Calculations on NaY(CO3)F2 in Pnma with r2SCAN yield a single-crystal elastic constant C11 of 248 GPa, a single-crystal elastic constant C12 of 24.8 GPa, a single-crystal elastic constant C13 of 41.5 GPa, a single-crystal elastic constant C22 of 137 GPa, a single-crystal elastic constant C23 of 25.8 GPa and a single-crystal elastic constant C33 of 144 GPa.